First-principles data

When rhombohedral ordered In0.125Sc0.875N in R-3m is calculated with SevenNet-0 (machine-learned potential), the lowest zone-centre optic mode frequency (negative when imaginary) is 62.31 cm^-1.
We ran DFT-PBEsol on orthorhombic ordered Cd0.2Hg0.8Te in Imm2 and found that its lowest zone-centre optic mode frequency (negative when imaginary) is 20.13 cm^-1.
We ran MACE-MPA-0+D3(BJ) (machine-learned potential) on rhombohedral Se4O9 in R-3 (under biaxial strain of -3% in the (0001) plane) and found that its lowest zone-centre optic mode frequency (negative when imaginary) is 68.76 cm^-1.
When trigonal GaNaSTe in P-3m1 is calculated with r2SCAN+D3(BJ), the lowest zone-centre optic mode frequency (negative when imaginary) is -30.49 cm^-1.
We ran r2SCAN+D3(BJ) on 1T-ZrTe2 in P-3m1 and found that its lowest zone-centre optic mode frequency (negative when imaginary) is 104.2 cm^-1.
We ran DFT-PBEsol on Cs2Mg2SbBi in P4mm and found that its lowest zone-centre optic mode frequency (negative when imaginary) is 49.71 cm^-1.
When hexagonal ScFrTe2 in P63/mmc is calculated with DFT-HSE06, the lowest zone-centre optic mode frequency (negative when imaginary) is 28.85 cm^-1.
We ran PET-OMat-S (machine-learned potential) on hexagonal ZrTa2N3 in P-62c and found that its lowest zone-centre optic mode frequency (negative when imaginary) is 148.9 cm^-1.
When WCoAl5 in P4/mmm is calculated with PET-OMat-S (machine-learned potential), the lowest zone-centre optic mode frequency (negative when imaginary) is 143.4 cm^-1.
We ran DFT-HSE06 on trigonal Zn3Cd3S2Se4 in P3m1 and found that its lowest zone-centre optic mode frequency (negative when imaginary) is 26.03 cm^-1.
When orthorhombic Ti3TaSi2 in Fmm2 is calculated with PET-OMat-S (machine-learned potential), the lowest zone-centre optic mode frequency (negative when imaginary) is 121.9 cm^-1.
We ran DFT-r2SCAN on Sr4SnTe5 in I4/mmm and found that its lowest zone-centre optic mode frequency (negative when imaginary) is -73.90 cm^-1.
When Mg2CdZnTe4 in P-4m2 is calculated with DFT-PBEsol, the lowest zone-centre optic mode frequency (negative when imaginary) is 34.75 cm^-1, the ⟨ε_∞⟩ is 7.155 and the static refractive index n(0) averaged over directions is 2.675.
We ran r2SCAN+D3(BJ) on monoclinic C4H4N8O2 in P21/c and found that its lowest zone-centre optic mode frequency (negative when imaginary) is 53.16 cm^-1.
When rhombohedral SnBaF6 in R-3m (+1% [11-20] uniaxial strain) is calculated with DFT-r2SCAN, the lowest zone-centre optic mode frequency (negative when imaginary) is -50.47 cm^-1, the ⟨ε_∞⟩ is 2.275 and the static refractive index n(0) averaged over directions is 1.508.
We ran r2SCAN+D3(BJ) on yavapaiite-type ZrBaP2O8 and found that its lowest zone-centre optic mode frequency (negative when imaginary) is 43.48 cm^-1, its ⟨ε_∞⟩ is 2.911 and its static refractive index n(0) averaged over directions is 1.706.
When spinel Ni2GeO4 (at 16 gigapascals) is calculated with DFT-HSE06, the lowest zone-centre optic mode frequency (negative when imaginary) is 177.2 cm^-1.
When In2SbGaAlAs5 in Cm (+1.5% uniaxial strain along [001]) is calculated with SevenNet-0 (machine-learned potential), the lowest zone-centre optic mode frequency (negative when imaginary) is 32.11 cm^-1.
We ran DFT-PBEsol on tetragonal CuMg3Ba4 in P4/mmm and found that its lowest zone-centre optic mode frequency (negative when imaginary) is 30.86 cm^-1.
We ran PET-OMat-S (machine-learned potential) on α-AlAsO4 (under biaxial strain of -0.75% in the (0001) plane) and found that its lowest zone-centre optic mode frequency (negative when imaginary) is 50.00 cm^-1.
We ran MACE-MPA-0 (machine-learned potential) on orthorhombic PtMo2B2 in Immm and found that its lowest zone-centre optic mode frequency (negative when imaginary) is 105.1 cm^-1.
We ran DFT-PBEsol on orthorhombic Sr4Ba3O7 in Immm (-3.6% [001] uniaxial strain) and found that its lowest zone-centre optic mode frequency (negative when imaginary) is -35.54 cm^-1, its ⟨ε_∞⟩ is 4.095 and its static refractive index n(0) averaged over directions is 2.023.
When Cd2Zn3Se3Te2 in R3m (+1% biaxial strain in the (11-20) plane, other dimensions held) is calculated with DFT-r2SCAN, the lowest zone-centre optic mode frequency (negative when imaginary) is 26.12 cm^-1.
We ran HISS on tetragonal Ba4GeP in P4/mmm (strained +1.8% in shear between [110] and [001]) and found that its lowest zone-centre optic mode frequency (negative when imaginary) is 34.07 cm^-1.
When MgHg4Se4Te in I-4m2 is calculated with WC, the lowest zone-centre optic mode frequency (negative when imaginary) is 16.05 cm^-1.
When cubic ZnCo2Nb in Fm-3m (under biaxial strain of +2.4% in the (001) plane) is calculated with DFT-HSE06 (remark: doubtful), the lowest zone-centre optic mode frequency (negative when imaginary) is 172.6 cm^-1.
When rhombohedral GaCu3Ca2 in R-3m is calculated with SevenNet-l3i5 (machine-learned potential), the lowest zone-centre optic mode frequency (negative when imaginary) is 85.65 cm^-1.
We ran MACE-MPA-0 (machine-learned potential) on monoclinic NbLuSr2O6 in C2/m and found that its lowest zone-centre optic mode frequency (negative when imaginary) is 66.33 cm^-1.
When orthorhombic LaO2 in Amm2 is calculated with DFT-PBEsol, the lowest zone-centre optic mode frequency (negative when imaginary) is 110.6 cm^-1, the average lattice thermal conductivity at 300 K is 7.803 W m-1 K-1 and the isotopically pure lattice thermal conductivity κ_pure at 300 K, averaged over x, y and z is 7.810 W m-1 K-1.
We ran DFT-PBEsol on tetragonal Al2CuNiPt2Ti2 in P-4m2 (-2% [001] uniaxial strain) and found that its lowest zone-centre optic mode frequency (negative when imaginary) is -34.79 cm^-1.
When K4Cu4SeS3 in Imm2 (+2.4% biaxial strain in the (010) plane, other dimensions held) is calculated with DFT-PBEsol, the lowest zone-centre optic mode frequency (negative when imaginary) is 55.00 cm^-1.
We ran DFT-r2SCAN on stannite GaZn2CuSe4 in I-42m and found that its lowest zone-centre optic mode frequency (negative when imaginary) is 68.24 cm^-1, its average lattice thermal conductivity at 300 K is 9.406 W m-1 K-1, its 300 K lattice thermal conductivity (LTC) transverse to the c axis is 9.162 W m-1 K-1, its c-axis component of the lattice thermal conductivity tensor at 300 K is 9.893 W m-1 K-1 and its isotopically pure lattice thermal conductivity κ_pure at 300 K, averaged over x, y and z is 9.585 W m-1 K-1.